{"formula": "AgCu2PS4", "sg": "Pmn21", "xc": "r²SCAN", "net magnetic moment [μB per formula unit]": 0.00}
{"formula": "Mn2RuAl3", "sg": "P4/mmm, no. 123", "xc": "r2SCAN+rVV10", "remark": "another spin order may be lower", "net magnetic moment [μB per formula unit]": 6.11}
{"formula": "Li2CuVSe2S2", "sg": "Cmm2, no. 35", "xc": "r²SCAN", "total spin moment per formula unit [μB]": 0.00}
{"formula": "HfMnRh2", "sg": "Fm-3m", "xc": "r²SCAN", "magnetic moment [μB per formula unit]": 4.85}
{"formula": "M'-yttrium tantalate", "sg": "P2/c, no. 13", "xc": "r2SCAN+rVV10", "magnetic moment per formula unit [μB]": 0.00}
{"formula": "Fe6ZnGe", "sg": "P4/mmm, no. 123", "xc": "HSE06", "remark": "doubtful: it relaxed to a cell whose proportions differ from the given one's by over 8%; another spin order may be lower", "total magnetic moment per formula unit [μB]": 17.32}
{"formula": "L10 MnIr", "sg": "P4/mmm, no. 123", "xc": "r²SCAN", "net moment [μB/formula unit]": 0.00}
{"formula": "α-bismuth(III) oxide", "sg": "P2_1/c, no. 14", "xc": "r²SCAN", "net magnetic moment per formula unit [μB]": 0.00}
{"formula": "Ta3VSe10", "sg": "Pmm2, no. 25", "xc": "PBE", "remark": "another spin order may be lower", "magnetic moment per formula unit [μB]": 0.88}
{"formula": "Ti2Fe2Hf2Ge5", "sg": "Ibam, no. 72", "xc": "PBE", "net moment [μB/formula unit]": 0.00}
{"formula": "ScTi3O6", "sg": "P-62m, no. 189", "xc": "r2SCAN+U", "net moment per formula unit [μB]": 0.00}
{"formula": "zinc-blende barium sulphide", "xc": "r2SCAN+rVV10", "magnetic moment [μB per formula unit]": 0.00}
{"formula": "LiMnCrF6", "sg": "P-31c, no. 163", "xc": "r2SCAN+U", "magnetic moment [μB/formula unit]": 8.00}
{"formula": "TiZn4", "sg": "R-3m, no. 166", "xc": "r²SCAN", "total magnetic moment [μB per formula unit]": 0.00}
{"formula": "In4Sb3P", "sg": "Pmm2", "xc": "r2SCAN+rVV10", "magnetic moment [μB/formula unit]": 0.00}
{"formula": "sodium stannite (Na2SnO2)", "sg": "Pbca, no. 61", "xc": "r2SCAN+rVV10", "magnetic moment [μB per formula unit]": 0.00}
{"formula": "La4Cu6O4Se5", "sg": "I4/mmm, no. 139", "xc": "r²SCAN", "magnetic moment per formula unit [μB]": 0.00}
{"formula": "Mn4FeRu3Ni4In4", "sg": "P-43m", "xc": "PBEsol", "remark": "another spin order may be lower", "total spin moment [μB/formula unit]": 16.36}
{"formula": "Pu3Ir4P4", "sg": "Immm, no. 71", "xc": "r²SCAN", "net magnetic moment [μB/formula unit]": 5.31}
{"formula": "WRu", "sg": "Pm-3m, no. 221", "xc": "HSE06", "remark": "another spin order may be lower", "net moment [μB/formula unit]": 1.48}
{"formula": "CoNiAl2", "sg": "P4/mmm, no. 123", "xc": "PBEsol", "magnetic moment [μB per formula unit]": 0.48}
{"formula": "LiF", "sg": "Fm-3m", "xc": "r²SCAN", "magnetic moment [μB per formula unit]": 0.00}
{"formula": "lepidocrocite (ferric oxyhydroxide)", "sg": "Cmcm, no. 63", "xc": "r2SCAN+U", "total magnetic moment per formula unit [μB]": 0.00}
{"formula": "NiFe6Ge6", "sg": "Immm, no. 71", "xc": "SOGGA", "remark": "other calculations of this phase find no net moment", "net moment [μB per formula unit]": 9.87}